DFT results

Task: estimate the vdW-DF-cx result for Ag2HgGeO4 (Ama2) (remark: doubtful: it includes the strain energy of another functional's geometry).
Answer: configurational energy (Fmm2 ordering taken as zero) 2.734 meV/atom